Calculated properties

Al6PAs2Sb3 in Cm / PET-MAD-S 1.6 (machine-learned potential) / unit-cell volume (Z = 2): 615.9 Å³
SrFe2N3 in Cc / DFT-r2SCAN / unit-cell volume: 307.4 Å³ / number of formula units Z: 4
NbP in P-6m2 / DFT-PBEsol / unit-cell volume (2 atoms): 31.13 Å³
Pd7Se2 in P21/c / DFT-r2SCAN / unit-cell volume: 284.6 Å³ / number of formula units Z: 2